DFT results

Formula	Symmetry	Method	Cell volume V (Z = 2) [Å³]
monoclinic SnTa2Te5Se	Cm	optB88-vdW	541.7